DFT results

According to r²SCAN, InZn₂Pt₂PdZr₃ (Amm2) has a plasma frequency of 3.41 eV, a root mean square (RMS) electron velocity on the Fermi surface of 3.87 ×10⁵ m/s, a product of electrical resistivity ρ and carrier mean free path λ of 18.0 ×10⁻¹⁶ Ω m², a minimum plasma frequency of 1.97 eV, a ħω_p (max) of 5.10 eV and a product of resistivity and electron mean free path along the most favourable axis of 9.17 ×10⁻¹⁶ Ω m².